DFT results

Sr6Co4O13 (space group Cmmm) | DFT (r2SCAN) | unit-cell volume (Z = 2) 602.1 Å³